YFe2CmO6 (Pmc21) by r2SCAN+U -> n(Y 4d) per atom summed over filled states 1.2, normalized first moment of the occupied Y 4d projected density of states about the VBM -3.20 eV, n(Fe 3d) per atom summed over filled states 5.7, normalized first moment of the occupied Fe 3d projected density of states about the VBM -5.60 eV, Cm 6d electron count per atom (filled states) 1.2, centre of the filled Cm 6d band with respect to the valence band maximum -3.26 eV
triclinic ordered Hf0.25Ti0.75O2 (P-1) by r2SCAN -> n(Hf 5d) per atom summed over filled states 1.7, normalized first moment of the occupied Hf 5d projected density of states about the VBM -3.61 eV, n(Ti 3d) per atom summed over filled states 1.9, normalized first moment of the occupied Ti 3d projected density of states about the VBM -3.31 eV, n(O 2p) per atom summed over filled states 4.9, normalized first moment of the occupied O 2p projected density of states about the VBM -2.62 eV